Computed values

PET-OMat-S (machine-learned potential) run on orthorhombic In4Ni2MgCa in Amm2, No. 38 finished: unit cell volume = 331.1 Å³, number of atoms in the cell = 16, volume per atom = 20.69 Å³
DFT (r2SCAN) run on monoclinic NaBF4Ne in Pc, No. 7 finished: unit cell volume = 206.1 Å³, number of formula units Z = 2
DFT-PBEsol run on tetragonal YLuN2 in P4/mmm, No. 123 finished: unit cell volume = 54.57 Å³, number of formula units Z = 1
DFT (r2SCAN) run on orthorhombic Ti2GeSi3 in Pmm2, No. 25 finished: unit cell volume = 86.75 Å³, number of formula units Z = 1
SevenNet-l3i5 (machine-learned potential) run on cubic GaV4S8 finished: unit cell volume = 920.4 Å³, number of atoms in the cell = 52
DFT-PBEsol run on monoclinic LuS2 in C2/m, No. 12 finished: unit cell volume (Z = 4) = 250.6 Å³, volume per atom = 20.89 Å³
hybrid DFT (HSE06) run on Hf2ZrTi3Nb3Ga3 in Cmm2 finished: unit cell volume = 434.0 Å³, number of formula units Z = 2
PET-OMat-S (machine-learned potential) run on Co7Ge in Fm-3m finished: unit cell volume (Z = 4) = 354.4 Å³
DFT-PBEsol run on Ru2NiCu5 in C2/m finished: unit cell volume = 191.5 Å³, number of atoms in the cell = 16
SevenNet-l3i5 (machine-learned potential) run on Li2TaNbO6 in C2 finished: unit cell volume (20 atoms) = 253.5 Å³
DFT-PBE run on tetragonal sodium ferrite in I-42d, No. 122 finished: unit cell volume (16 atoms) = 218.9 Å³, volume per atom = 13.68 Å³
DFT (LDA) run on Rh2Si in Pnma finished: unit cell volume = 152.4 Å³, number of formula units Z = 4, volume per atom = 12.70 Å³
PET-OMat-S (machine-learned potential) run on orthorhombic Ti2GeSi2 in Immm, No. 71 finished: unit cell volume = 155.2 Å³, number of atoms in the cell = 10
DFT (r2SCAN) run on scheelite-type hafnium(IV) silicate finished: unit cell volume = 232.1 Å³, number of atoms in the cell = 24, volume per atom = 9.670 Å³
PET-MAD-S 1.6 (machine-learned potential) run on CaLa2Cu in P4mm finished: unit cell volume (Z = 1) = 120.7 Å³
DFT (r2SCAN) run on monoclinic RbSeO2F in P21/m, No. 11 finished: unit cell volume = 202.4 Å³, number of atoms in the cell = 10, volume per atom = 20.24 Å³
DFT (r2SCAN) run on monoclinic Au5Cu2 in C2/c, No. 15 finished: unit cell volume = 447.7 Å³, number of atoms in the cell = 28, volume per atom = 15.99 Å³
optB86b-vdW run on NaCl-type ytterbium(II) telluride finished: unit cell volume (8 atoms) = 240.8 Å³, volume per atom = 30.10 Å³
MACE-MPA-0 (machine-learned potential) run on B2 NiAl in Pm-3m finished: unit cell volume (2 atoms) = 24.00 Å³
PBE+D3(BJ) run on InBNP in R3m finished: unit cell volume (hexagonal axes) = 165.5 Å³, number of atoms in the cell = 12, volume per atom = 13.79 Å³
DFT-PBEsol run on cubic ZnCuAuZr in F-43m, No. 216 finished: unit cell volume (Z = 4) = 255.8 Å³
DFT-PBE run on orthorhombic Ta3HfSi8 in Amm2, No. 38 finished: unit cell volume (Z = 2) = 370.2 Å³
DFT-PBEsol run on Sr2TiBiO6 in Fm-3m finished: unit cell volume = 554.2 Å³, number of formula units Z = 4
hybrid DFT (HSE06) run on monoclinic Cu5LuS4 in P2/c, No. 13 finished: unit cell volume (20 atoms) = 339.8 Å³